Simulation summary

[MACE-MPA-0 (machine-learned potential)] IrPt3Sn8 in Pm-3m: formation enthalpy = -0.43 eV/atom
[r2SCAN] AlN3Sr3 in P63/m, #176: formation enthalpy = -0.97 eV/atom
[r2SCAN] CdIrAsO6 in P-31c: formation enthalpy = -1.14 eV/atom
[r2SCAN+rVV10] AgMgRbS2 in Cmme, #67: formation enthalpy = -1.16 eV/atom
[r2SCAN] AgCuIrF6 in P42nm: formation enthalpy = -1.50 eV/atom
[r2SCANh] LiGaO2 in Pna21: formation enthalpy = -2.24 eV/atom
[MS-PBEl] zircon-type O4ScV (remark: doubtful: it includes the strain energy of another functional's geometry): formation enthalpy = -2.85 eV/atom
[r2SCAN+U] CmV(PO4)2 in C2, #5: formation enthalpy = -2.89 eV/atom
[r2SCAN] Ge3Sr3Zn in C2/m, #12: formation enthalpy = -0.63 eV/atom
[PET-OMat-S (machine-learned potential)] C3Cd2 in C2/m, #12 (remark: doubtful): formation enthalpy = 0.78 eV/atom
[r2SCAN+U] CoCs2F6Na in C2/m, #12: formation enthalpy = -2.76 eV/atom
[SevenNet-l3i5 (machine-learned potential)] Ho2PdZn in P4/mmm, #123: formation enthalpy = -0.65 eV/atom
[r2SCAN] N7NiTi6 in C2/m, #12: formation enthalpy = -1.65 eV/atom
[LDA] GaSi5 in P-6m2, #187 (remark: doubtful: it includes the strain energy of another functional's geometry): formation enthalpy = 0.45 eV/atom
[r2SCAN+rVV10] O3PtSn in R-3, #148: formation enthalpy = -0.93 eV/atom
[PBEsol] Ir2MoRu4W in Amm2, #38: formation enthalpy = -0.23 eV/atom